First-principles data

At the HSEsol level, K2Ag3InTe4 (P42/nnm) shows a conventional cell volume (Z = 2) of 602.0 Å³ and a volume per atom of 30.10 Å³.
At the r²SCAN level, Sr2NdMn3O9 (C2/c, No. 15) shows a unit cell volume (60 atoms) of 669.6 Å³.
At the r²SCAN+rVV10 level, ZrPtGe (Pnma) shows a cell volume V (12 atoms) of 203.6 Å³.
According to BLYP, YGa2 (P6/mmm, No. 191) has a unit cell volume (3 atoms) of 66.51 Å³.